When mobile electrons in SrYO4B (Pnma) is calculated with r2SCAN + SOC, the (S²σ/τ)_max at T = 300 K is 3.2 ×10¹⁰ W/(m K² s) and the (S²σ/τ)_max at T = 900 K is 19 ×10¹⁰ W/(m K² s). When mobile electrons in CdHg2Te2Se (Cmc21) is calculated with HSE06 + SOC, the peak thermoelectric power factor per relaxation time at 900 K for a thermopower magnitude of 100 μV/K or more is 3.7 ×10¹⁰ W/(m K² s). We ran r2SCAN + SOC on mobile electrons in PON (Cc) and found that its peak thermoelectric power factor per relaxation time at 600 K for a thermopower magnitude of 100 μV/K or more is 13 ×10¹⁰ W/(m K² s). We ran r2SCAN + SOC on mobile electrons in IrSbP (P21/c) (remark: The undoped crystal's own electrons and holes change the coefficient by 10 μV/K or more up to 10¹⁸ per cm³ at 900 K, and the second set's often at heavier doping and lower temperature too. Those values hang on the gap, and on giving electrons and holes the same relaxation time. r2SCAN usually makes a gap too narrow. HSE06 gives these bands a gap of 1.39 eV) and found that its (S²σ/τ)_max at T = 300 K is 18 ×10¹⁰ W/(m K² s), its (S²σ/τ)_max at T = 600 K is 45 ×10¹⁰ W/(m K² s) and its (S²σ/τ)_max at T = 900 K is 64 ×10¹⁰ W/(m K² s).